DFT results

| compound | symmetry | theory | result |
|---|---|---|---|
| LaGaSn | P3m1 | r²SCAN+rVV10 | cell volume 80.10 Å³; number of formula units Z 1 |
| monoclinic TbHP4O12 | P21/c | r²SCAN | cell volume 928.1 Å³; number of formula units Z 4; volume per atom 12.89 Å³ |
| tetragonal ScPt2In | I4/mmm | r²SCAN | cell volume (Z = 2) 139.9 Å³ |
| monoclinic NiFe4W3O16 | C2 | r²SCAN+U | cell volume 516.5 Å³; number of atoms in the cell 48 |
| trigonal AlBN2 | P3m1 | MACE-MPA-0 (machine-learned potential) | cell volume 33.14 Å³; number of atoms in the cell 4; volume per atom 8.286 Å³ |
| NaTaOCl4 | C2 | LDA | cell volume (Z = 2) 293.3 Å³; volume per atom 20.95 Å³ |
| trigonal TaWS3Se | P3m1 | PBE+D3(BJ) | cell volume 112.3 Å³; number of atoms in the cell 6 |
| orthorhombic WMoRh2 | Cmmm | MS2 | cell volume 115.9 Å³; number of formula units Z 2 |
| orthorhombic CaS3 | Aea2 | PBEsol | cell volume (16 atoms) 340.5 Å³ |
| rhombohedral KLuO2 | R-3m | HSE06 | cell volume (hexagonal axes) 184.5 Å³; number of formula units Z 3 |
| cubic Ba2SrWO6 | Fm-3m | PBEsol | cell volume 627.1 Å³; number of formula units Z 4; volume per atom 15.68 Å³ |
| hexagonal Be5Sc | P6/mmm | r²SCAN | cell volume (6 atoms) 62.62 Å³ |
| tetragonal Cu3Si | I4/mmm | MACE-MPA-0 (machine-learned potential) | cell volume 96.05 Å³; number of atoms in the cell 8 |
| rhombohedral Mg4SnSe2Te3 | R3m | HISS+SOC | cell volume (hexagonal axes) 750.4 Å³; number of atoms in the cell 30 |
| trigonal BaSrAlGa3O8 | P3 | PBEsol | cell volume 198.9 Å³; number of formula units Z 1 |
| cubic SrPd3 | Pm-3m | PBE | cell volume (4 atoms) 76.56 Å³ |